We ran r2SCAN+rVV10 on Mo2KSbSe in P-6m2 and found that its calculated bandgap is 0.00 eV.
When C5H6Br2S5 in P-1 is calculated with r2SCAN+rVV10, the electron mass parallel to the b-axis is 0.35 m0 and the me* (15° from a*) is 43 m0.
We ran r2SCAN+rVV10 on FeS2C2N2 in C2/m and found that its electron effective mass parallel to the layers is 2.5 m0, its electron DOS mass mde is 8.1 m0, its effective density of states for electrons at T = 300 K is 5.8e+20 per cm³, its ΔE to next CB (same spin) is 0.17 eV, its hole effective mass mh* is 8.7 m0 and its hole effective mass parallel to the layers is 6.3 m0.
When ordered Cs0.5Rb0.5PbBr3 in P4/mmm (+2.4% shear strain between [110] and [001]) is calculated with DFT (PBEsol), the strain energy is 0.261 meV atom⁻¹ and the shear stress σs is 0.087 GPa.
When CrYOTe2 in C2/m is calculated with DFT (r2SCAN), the high-frequency edge of the phonon DOS is 472 cm-1, the phonon band centre is 188 cm-1, the Debye characteristic temperature from the first moment of the phonon spectrum is 360 K, the maximum phonon gap is 85 cm-1, the zero-point energy correction is 34.9 meV atom⁻¹ and the specific heat capacity at constant volume cV (T = 298 K) is 0.277 J/(g K).
We ran DFT (r2SCAN) on Ca3BO3As in P63/mmc and found that its root mean square atomic displacement (Ca, ∥ c, 298 K) is 0.088 Å, its rms vibrational amplitude of calcium in a direction perpendicular to c at 298 K is 0.090 Å, its root mean square atomic displacement (B, ∥ c, 298 K) is 0.089 Å, its rms vibrational amplitude of boron in a direction perpendicular to c at 298 K is 0.068 Å, its root mean square atomic displacement (As, ∥ c, 298 K) is 0.081 Å and its rms vibrational amplitude of arsenic in a direction perpendicular to c at 298 K is 0.096 Å.
We ran hybrid DFT (HSE06) on C20H26FNO2 in P1 and found that its calculated Eg (direct) is 5.27 eV and its calculated band-gap energy (incl. SOC) is 5.26 eV.
When Pm-3m ScAl3(100)/Cmce Ba2PdF6(100) is calculated with r2SCAN+rVV10 (remark: this method failed a lab check: work of separation), the separation work is 1.48 J/m².
When Sn2MoTi5 in I4/mmm is calculated with DFT (r2SCAN), the Fermi-level density of states is 0.79 per eV per atom.
We ran r2SCAN+rVV10 on Cu(001)/Nb2C(01−11) and found that its ideal work of separation (W_sep) is 3.36 J/m², its work of adhesion (capped at twice the metal surface energy) is 3.36 J/m², its Young contact angle θY is 48.6 degrees and its metal–substrate distance is 1.99 Å.
We ran hybrid DFT (HSE06) on CaBa2F8 in C2/m and found that its calculated single-spin-channel band gap is 9.23 eV.
When SnPd2SrSi in P4/nmm is calculated with DFT (r2SCAN), the volume per atom is 20.6 Å³/atom.
We ran DFT (r2SCAN) on a (010) slab of In2AgNi in Imm2 (6.5 Å film) (remark: doubtful: the cell's symmetry or starting geometry may have kept it from a lower structure) and found that its workfunction is 4.23 eV.
We ran rVV10 on half-Heusler TiCoSb in F-43m and found that its lattice parameter a is 5.928 Å. As measured, it has a = 5.872 Å (MgAgAs type (half-Heusler)).
We ran PET-OMat-S (machine-learned potential) on chalcopyrite CdSnAs2 in I-42d (-0.5% biaxial strain in the (100) plane) (remark: without LO-TO splitting) and found that its top zone-centre optical mode is 212 cm-1.
We ran r2SCAN+D3(BJ) on an atomically thin sheet of ordered TaWS3.5Se0.5 in Cm (1 layer) and found that its mean nearest-neighbor separation is 2.435 Å, its vertical distance between the top and bottom atoms is 3.353 Å, its lattice parameter a is 3.264 Å and its b-axis lattice constant is 11.31 Å.
We ran DFT (r2SCAN) on Pd2NdSi2 in I4/mmm and found that its percentage lattice strain Δa/a at 1% volume dilatation is 0.38 and its percent c-axis strain at 1% volumetric strain is 0.23.
We ran LAK on ZnCaSiTe4 in I-4 and found that its electron band mass is 1.39 m0.
When V4Ag2CaO12 in P4/nbm (at 600 K) is calculated with DFT (r2SCAN), the phonon frequency below which 50% of the heat is carried for a grain size of 100 nm is 57 cm-1 and the phonon frequency below which 90% of the heat is carried for a grain size of 100 nm is 779 cm-1.
When a (101) slab of BiPoONF2 in Pmm2 is calculated with DFT (r2SCAN), the γ_surf is 0.45 J/m².
When SrSb6S8I4 in P-1 is calculated with r2SCAN+rVV10, the volume per atom is 30.4 Å³/atom.
When LiSr3RuO6 in R-3c is calculated with DFT (r2SCAN), the E(VB) − E(VB−1) in the spin channel of the valence-band maximum is 0.00 eV.
When K2AsHF6 in P1 is calculated with r2SCAN shifted to the HSE06 gap, the photon energy hν at the 1 per micron onset of direct absorption is 6.55 eV, the calculated absorption onset energy minus bandgap is 0.06 eV, the photon energy hν at the 10 per micron onset of direct absorption is 6.55 eV, the optical absorption coefficient for vertical transitions at a wavelength of 589 nm is 0.00 per μm and the theoretical maximum power conversion efficiency of a 0.5 μm thick solar cell from direct absorption is 0.0 %.
When HfAgKTe3 in P21/m is calculated with r2SCAN+rVV10, the calculated bandgap is 0.36 eV.
We ran DFT (r2SCAN) on Rh2Ni4Co3 in C2/m and found that its μ_Rh is 0.91 Bohr magnetons.
We ran DFT (r2SCAN) on Zn11AuZr in C2/m and found that its reflectance at 450 nm is 58 %, its reflectance at 550 nm is 55 %, its reflectance at 633 nm is 58 % and its reflectance at 650 nm is 58 %.
When Pu2K2Cl7 in Cmmm is calculated with r2SCAN+U, the Pu 6d contribution to N(EF) in states per eV per Pu atom is 0.043, the Pu 5f contribution to N(EF) in states per eV per Pu atom is 3.87 and the Cl 3p contribution to N(EF) in states per eV per Cl atom is 0.026.
We ran DFT (r2SCAN) on Cu6AlGe in Pmm2 and found that its modulus of rigidity is 58.6 GPa, its Young's modulus is 155 GPa, its Poisson ratio (ν) is 0.32, its density ρ is 8.18 g/cm3, its bulk modulus is 148 GPa and its universal elastic anisotropy index is 0.11.
When Al2CaP2 in P63/mmc is calculated with DFT (r2SCAN), the effective mass of holes in the a–b plane is 0.67 m0 and the mh* along c is 0.12 m0.
When the Mössbauer signal from 121Sb nuclei in Ba6SbP2Cl3 in C2/m is calculated with r2SCAN+rVV10, the Sb Mössbauer isomer shift with respect to InSb is 1.15 mm/s, the electric quadrupole interaction parameter eQV_zz for antimony is -2.65 mm/s, the principal EFG component Vzz at the Sb site is 6.04 ×10²¹ V/m² and the ηQ(Sb) is 0.21.
We ran DFT (r2SCAN) on SnNiMn in F-43m and found that its μ0M is 0.85 T and its spin polarization of the density of states at the Fermi level is -17 %.
When a (001) slab of Tl5Sr3 in Cmcm (Tl termination above 2 Sr) is calculated with DFT (r2SCAN), the workfunction is 3.23 eV.